Calculated properties

compound & symmetry & method & E_f [eV/atom] \\
\hline
perovskite CrO₃Tl & - & r²SCAN & -1.6 \\
orthorhombic Cs₃Ge₄Na & Cmcm, no. 63 & r²SCAN & -0.3 \\